## MgZn3F8 in Immm
SevenNet-l3i5 (machine-learned potential) results
cell volume (24 atoms): 287.9 Å³
volume per atom: 11.99 Å³